InBiSe2 [R3m] by DFT-LDA → unit cell volume (hexagonal axes, Z = 3) 329.3 Å³
Al₄InSb₅ [Imm2, orthorhombic] by r2SCAN+rVV10 → conventional cell volume 603.8 Å³, number of formula units Z 2, volume per atom 30.19 Å³
4H diamond (carbon) [P6₃/mmc, hexagonal] by GFN1-xTB (tight binding) → unit-cell volume 44.58 Å³, number of atoms in the cell 8
Ga₂PbS₂Se₂ [Cccm, orthorhombic] by optB88-vdW → unit cell volume 733.6 Å³, number of formula units Z 4
Ti₃Ge₂C₂ [R3̄m, rhombohedral] by r2SCAN meta-GGA → unit cell volume (hexagonal axes) 275.3 Å³, number of formula units Z 3
Mo₂WNb₂ [C2/m, monoclinic] by PET-MAD-S 1.6 (machine-learned potential) → volume of the unit cell (10 atoms) 166.7 Å³, volume per atom 16.67 Å³
TaMoSe2Te2 [P3m1] by DFT-LDA → unit cell volume 136.8 Å³, number of atoms in the cell 6
AlIn₃N₃P [P3m1, trigonal] by r2SCAN meta-GGA → unit cell volume (Z = 1) 131.0 Å³
Cs₂W₃O₁₂Te [P6₃, hexagonal] by DFT (PBE) → unit cell volume 614.2 Å³, number of atoms in the cell 36, volume per atom 17.06 Å³
ordered MoS₀.₅Te₁.₅ [Pmn2₁, orthorhombic] by r2SCAN+rVV10 → volume of the conventional unit cell (12 atoms) 287.2 Å³, volume per atom 23.93 Å³
AlIn₂P₂As [I4̄m2, tetragonal] by SG4 → conventional cell volume (Z = 2) 291.5 Å³
Zr₃Sr₅F₂₂ [P2₁2₁2, orthorhombic] by r2SCAN meta-GGA → cell volume V 810.0 Å³, number of formula units Z 2, volume per atom 13.50 Å³